Computed values

[r²SCAN + spin-orbit coupling] C12H12CdN12 (P-1), electrons: Seebeck coefficient at 900 K (doping 1e+18 per cm³) = -759 μV/K, Seebeck coefficient at 900 K (doping 1e+19 per cm³) = -561 μV/K, Seebeck coefficient at 900 K (doping 1e+20 per cm³) = -362 μV/K, Seebeck coefficient at 900 K (doping 1e+21 per cm³) = -163 μV/K
[r²SCAN+U] MgMn₃TiO₈ (C2/m): energy above hull = 102 meV/atom, density = 3.98 g/cm³
[r²SCAN+rVV10] hexagonal V₂AlC(0001) on cubic LaMg₂(111): work of separation = 2.70 J/m², shortest distance across = 2.37 Å, contact potential = 1.68 eV
[r2SCAN] LaMg2TaN4 (Pmn21): powder d = 5.66 pm/V, largest d with pump and harmonic polarised alike = 8.10 pm/V, Miller ratio = 0.065 pm/V
[r2SCAN] Ca₂Cu₄Ga₃Ge (P4̄m2): states at the Fermi level per eV per atom of its element (Ca 3d) = 0.37, states at the Fermi level per eV per atom of its element (Cu 3d) = 0.11, states at the Fermi level per eV per atom of its element (Ga 4s) = 0.056, states at the Fermi level per eV per atom of its element (Ga 4p) = 0.52, states at the Fermi level per eV per atom of its element (Ge 4s) = 0.053, states at the Fermi level per eV per atom of its element (Ge 4p) = 0.27
[r²SCAN+U] MnCr(PO₄)₂ (P2₁/m): distance to the next valence band of its spin = 0.05 eV
[r2SCAN] CaZnSbF (100) (P4/nmm), top layer CaZnSbF, then CaZnSbF, from the bulk band edges: surface ionization energy = 3.6 eV
[HSE06] ZnF2·2H2O (C2/m): computed least direct gap = 6.89 eV, computed band gap with spin-orbit coupling = 6.75 eV